Computed values

r2SCAN gives AgSnGe2Se4 (Fmm2) a main component Vzz of the EFG tensor at Ag of 2.53 ×10²¹ V/m², a η of the EFG at Ag of 0.32, a main component Vzz of the EFG tensor at Sn of 0.89 ×10²¹ V/m², a η of the EFG at Sn of 0.34, a main component Vzz of the EFG tensor at Ge of 2.42 ×10²¹ V/m² and a η of the EFG at Ge of 0.82.